r2SCAN predicts that Ho2S3 in Pnma (at 300 K) has a lattice thermal conductivity (a) of 2.9 W/(m K), a lattice thermal conductivity (b) of 4.5 W/(m K) and a lattice thermal conductivity (c) of 3.0 W/(m K).
r2SCAN gives monoclinic Mg2HfO4 in No. 12 (at T = 600 K) a lattice thermal conductivity of 6.2 W/(m K), an isotopically pure lattice thermal conductivity of 6.2 W/(m K), a lattice thermal conductivity in 100 nm grains of 4.0 W/(m K), a lattice thermal diffusivity of 2.1 mm²/s, an isochoric heat capacity of 2.99 MJ/(m³ K) and a heat capacity weighted anharmonic linewidth percent of frequency of 4.6.